Computed values

Cr4GaC2As [P-6m2]; DFT (r2SCAN); magnetization M 0.0 Bohr magnetons per atom